Calculations on Rb₂BaSn₂Te₄ [C2/m] with DFT-HSE06 yield a ⟨d⟩ from the Rb site to its 14 NNs of 4.178 Å.